Calculated properties

1. F8 Sc2 Sr1 [C2/m, monoclinic], for T = 300 K: r2SCAN meta-GGA lattice thermal conductivity along the a axis 3.4 W m⁻¹ K⁻¹, κ_lat (b axis) 2.7 W m⁻¹ K⁻¹, κ_L,c 3.4 W m⁻¹ K⁻¹
2. Al1 H6 La1 [R3̄m, rhombohedral]: r2SCAN meta-GGA electron effective mass in the ab plane 0.34 m_0, electron mass parallel to the c-axis 0.99 m_0
3. Br2 Cl4 Cs2 Pu1 [I4/mmm, tetragonal]: r2SCAN+U Br 4p-band center vs. VBM (occupied states) -1.03 eV, n(Cl 3p) per atom summed over filled states 5.4, Cl 3p-band center vs. VBM (occupied states) -1.64 eV
4. As2 La1 P1 [Pm, monoclinic], for T = 300 K: r2SCAN meta-GGA (remark: metallic, and in good metals electrons carry most of the heat; the lattice part leaves out scattering by electrons, so may be too high) lattice thermal conductivity along the a axis 4.7 W m⁻¹ K⁻¹, κ_lat (b axis) 7.5 W m⁻¹ K⁻¹, κ_L,c 5.0 W m⁻¹ K⁻¹
5. chromium aluminium carbide (112̄0) [R3̄m, rhombohedral], film thickness 7.0 Å: DFT-LDA (remark: doubtful: it includes the strain energy of another functional's geometry) surface energy γ 3.26 J m⁻²
6. cubic perovskite AgZnF₃: r2SCAN meta-GGA nearest-neighbour Zn–F distance 1.99 angstrom, nearest-neighbour Ag–F distance 2.82 angstrom
7. 4H-aluminium nitride, conduction electrons: r2SCAN + SOC maximum power factor divided by relaxation time at 300 K 8.3 ×10¹⁰ W/(m K² s), maximum power factor divided by relaxation time at 600 K 26 ×10¹⁰ W/(m K² s), maximum power factor divided by relaxation time at 900 K 51 ×10¹⁰ W/(m K² s)
8. Al2 As3 Bi1 Ga2 [Fmm2, orthorhombic]: PET-MAD-S 1.6 (machine-learned potential) lowest q = 0 optical phonon frequency ν_opt (minus sign if imaginary) 68.64 cm-1, lattice thermal conductivity (κ_xx + κ_yy + κ_zz)/3 at 300 K 16.64 W m⁻¹ K⁻¹, lattice thermal conductivity (κ_xx + κ_yy + κ_zz)/3 at 300 K with one isotope per element 16.80 W m⁻¹ K⁻¹
9. Ni5SiB2 [I4/mcm], (102) surface, no spin: r2SCAN meta-GGA work function φ 5.07 eV
10. Ag1 Y4 Zn1 [P4/mmm, tetragonal]: optB86b-vdW calculated E_gap 0.00 eV
11. Y2Mg3Ni2 [C2/m]: r2SCAN meta-GGA real part of the dielectric function at 633 nm -7.0, ε_2 at 633 nm 14
12. Gd5Zn2As3O5 [P3m1], gap: HSE06, wavelength: 248, period: 100, width: 30, height: 150: Meep, on r2SCAN with the gap of HSE06 wire grid polarizer contrast ratio at 248 nm 46.5 dB, wire-grid transmittance T at λ = 248 nm 42 %